DFT results

## NbNiPt in C2/c, monoclinic
PBEsol+DMFT results
electronic specific heat coefficient C_el/T: 6.369 mJ/(mol K²)

## Nb₂Ru in P-3m1, trigonal
r²SCAN results
formation energy relative to the convex hull: 0.0 meV per atom
cohesive energy per atom: 6.66 eV per atom
total density of states (TDOS) at E_F: 0.42 per eV per atom
bare linear specific-heat coefficient γ_b: 3.00 mJ/(mol K²)
density ρ: 9.71 g/cc

## Mg₃Pt₅ in Pbam, orthorhombic
r²SCAN results
formation energy relative to the convex hull: 16 meV per atom
cohesive energy per atom: 4.94 eV per atom
total density of states (TDOS) at E_F: 0.48 per eV per atom
bare linear specific-heat coefficient γ_b: 9.12 mJ/(mol K²)
density ρ: 14.17 g/cc
heat of formation with spin-orbit effects included: -0.718 eV per atom

## Fe₃Ge₂ in R-3m, rhombohedral
r²SCAN results
phonon entropy at 50 K: 8.5 J/(mol K)
phonon entropy at 100 K: 39.0 J/(mol K)
phonon entropy at 200 K: 100.5 J/(mol K)
phonon entropy at 298 K: 144.5 J/(mol K)
phonon entropy at 600 K: 228.0 J/(mol K)
phonon entropy at 1000 K: 290.5 J/(mol K)

## SrAg₂Ga in P6₃/mmc, hexagonal
r²SCAN results
formation energy relative to the convex hull: 86 meV per atom
cohesive energy per atom: 2.86 eV per atom
total density of states (TDOS) at E_F: 0.45 per eV per atom
bare linear specific-heat coefficient γ_b: 4.24 mJ/(mol K²)
density ρ: 6.37 g/cc

## CrMo₂S₄ in C2/c, monoclinic
r²SCAN results
formation energy relative to the convex hull: 15 meV per atom
cohesive energy per atom: 4.68 eV per atom
total density of states (TDOS) at E_F: 0.13 per eV per atom
bare linear specific-heat coefficient γ_b: 2.10 mJ/(mol K²)
density ρ: 5.31 g/cc

## B8 BaO
PET-OMAD-S (machine-learned potential) results
wavenumber of the lowest-lying optical phonon at the Brillouin zone centre (negative if imaginary): 81.20 cm⁻¹
average linear CTE at 300 K: 16.64 10⁻⁶/K
linear thermal expansion coefficient perpendicular to the c axis at 300 K: 17.53 10⁻⁶/K
linear expansion coefficient α_∥c at 300 K: 14.85 10⁻⁶/K
average Grüneisen parameter at 300 K: 1.852
constant-pressure heat capacity at 300 K: 47.86 J/(mol K)
measured: BaO (B1, Fm-3m): linear thermal expansion coefficient 17.8 10⁻⁶/K (293 to 1148 K); BaO (Fm-3m): linear thermal expansion coefficient 17.8 10⁻⁶/K (mean), heat capacity 47.3 J/(mol K) (298.15 K); BaO (NaCl type, Fm-3m): linear thermal expansion coefficient 12.8 10⁻⁶/K (mean coefficient on heating, labelled alpha-1000); BaO (rock salt, Fm-3m): Grüneisen parameter 1.555 (280 K)

## full-Heusler Co₂ZrSn
r²SCAN results
formation energy relative to the convex hull: 0.0 meV per atom
cohesive energy per atom: 5.00 eV per atom
total density of states (TDOS) at E_F: 0.19 per eV per atom
bare linear specific-heat coefficient γ_b: 1.76 mJ/(mol K²)
density ρ: 8.87 g/cc
heat of formation with spin-orbit effects included: -0.395 eV per atom
measured: density 8.99 g/cm³ (AlCu2Mn type, X-ray density)

## RhTeS in P2₁/c, monoclinic
r²SCAN results
formation energy relative to the convex hull: 106 meV per atom
cohesive energy per atom: 3.97 eV per atom
total density of states (TDOS) at E_F: 0.67 per eV per atom
bare linear specific-heat coefficient γ_b: 4.77 mJ/(mol K²)
density ρ: 7.26 g/cc
heat of formation with spin-orbit effects included: -0.409 eV per atom

## InZr4N3 in P63/mmc
r²SCAN results
formation energy relative to the convex hull: 0.0 meV per atom
cohesive energy per atom: 6.53 eV per atom
total density of states (TDOS) at E_F: 0.25 per eV per atom
bare linear specific-heat coefficient γ_b: 4.80 mJ/(mol K²)
density ρ: 7.36 g/cc

## CaAg₂Au in Cmcm, orthorhombic
r²SCAN results
formation energy relative to the convex hull: 43 meV per atom
cohesive energy per atom: 3.20 eV per atom
total density of states (TDOS) at E_F: 0.32 per eV per atom
bare linear specific-heat coefficient γ_b: 3.00 mJ/(mol K²)
density ρ: 8.75 g/cc
heat of formation with spin-orbit effects included: -0.391 eV per atom

## Zr₆AgIn₅ in Cmmm, orthorhombic
r²SCAN results
formation energy relative to the convex hull: 13 meV per atom
cohesive energy per atom: 4.45 eV per atom
total density of states (TDOS) at E_F: 0.71 per eV per atom
bare linear specific-heat coefficient γ_b: 19.9 mJ/(mol K²)
density ρ: 7.89 g/cc

## SnTiTe4 in P2/m
PBEsol+DMFT results
electronic specific heat coefficient C_el/T: 5.622 mJ/(mol K²)

## PdSn3 in Cmce
r²SCAN results
formation energy relative to the convex hull: 50 meV per atom
cohesive energy per atom: 3.67 eV per atom
total density of states (TDOS) at E_F: 0.38 per eV per atom
bare linear specific-heat coefficient γ_b: 3.60 mJ/(mol K²)
density ρ: 8.36 g/cc
heat of formation with spin-orbit effects included: -0.197 eV per atom

## RhPt₆Ge in Fmmm, orthorhombic
r²SCAN results
formation energy relative to the convex hull: 92 meV per atom
cohesive energy per atom: 5.52 eV per atom
total density of states (TDOS) at E_F: 1.05 per eV per atom
bare linear specific-heat coefficient γ_b: 19.76 mJ/(mol K²)
density ρ: 18.5 g/cc
heat of formation with spin-orbit effects included: -0.081 eV per atom

## La5In2Si2 in Cmce
r²SCAN results
formation energy relative to the convex hull: 56 meV per atom
cohesive energy per atom: 4.39 eV per atom
total density of states (TDOS) at E_F: 0.89 per eV per atom
bare linear specific-heat coefficient γ_b: 18.99 mJ/(mol K²)
density ρ: 5.94 g/cc

## Pd8AlBi2 in C2/m
r²SCAN results
formation energy relative to the convex hull: 41 meV per atom
cohesive energy per atom: 4.08 eV per atom
total density of states (TDOS) at E_F: 0.35 per eV per atom
bare linear specific-heat coefficient γ_b: 9.0 mJ/(mol K²)
density ρ: 11.57 g/cc
heat of formation with spin-orbit effects included: -0.323 eV per atom

## Ba₃Sb₂O in Pbam, orthorhombic
r2SCAN+rVV10 results
phonon entropy at 50 K: 50.4 J/(mol K)
phonon entropy at 100 K: 118.8 J/(mol K)
phonon entropy at 200 K: 208.2 J/(mol K)
phonon entropy at 298 K: 264.6 J/(mol K)
phonon entropy at 600 K: 367.2 J/(mol K)
phonon entropy at 1000 K: 443.4 J/(mol K)

## Sr₄AuIn in C2/c, monoclinic
r²SCAN results
formation energy relative to the convex hull: 64 meV per atom
cohesive energy per atom: 2.63 eV per atom
total density of states (TDOS) at E_F: 0.85 per eV per atom
bare linear specific-heat coefficient γ_b: 12.00 mJ/(mol K²)
density ρ: 4.58 g/cc
heat of formation with spin-orbit effects included: -0.465 eV per atom

## Ba3Ge2Te6 in I4/mmm
r2SCAN+rVV10 results
formation energy relative to the convex hull: 125 meV per atom
cohesive energy per atom: 3.81 eV per atom
total density of states (TDOS) at E_F: 0.22 per eV per atom
bare linear specific-heat coefficient γ_b: 5.6 mJ/(mol K²)
density ρ: 5.38 g/cc
heat of formation with spin-orbit effects included: -1.097 eV per atom

## Zr3NiPt2Al3 in P-62m
r²SCAN results
formation energy relative to the convex hull: 0.0 meV per atom
cohesive energy per atom: 5.86 eV per atom
total density of states (TDOS) at E_F: 0.24 per eV per atom
bare linear specific-heat coefficient γ_b: 4.95 mJ/(mol K²)
density ρ: 8.65 g/cc
heat of formation with spin-orbit effects included: -0.987 eV per atom

## ScHfCo₂ in Fm-3m, cubic
r²SCAN results
formation energy relative to the convex hull: 7 meV per atom
cohesive energy per atom: 5.34 eV per atom
total density of states (TDOS) at E_F: 0.36 per eV per atom
bare linear specific-heat coefficient γ_b: 3.44 mJ/(mol K²)
density ρ: 9.08 g/cc
heat of formation with spin-orbit effects included: -0.385 eV per atom

## SrAg₅Ga₂ in Immm, orthorhombic
r²SCAN results
formation energy relative to the convex hull: 71 meV per atom
cohesive energy per atom: 2.88 eV per atom
total density of states (TDOS) at E_F: 0.39 per eV per atom
bare linear specific-heat coefficient γ_b: 7.44 mJ/(mol K²)
density ρ: 7.80 g/cc

## Ni₂Si₃Ge in Pn-3m, cubic
PBEsol+DMFT results
electronic specific heat coefficient C_el/T: 4.200 mJ/(mol K²)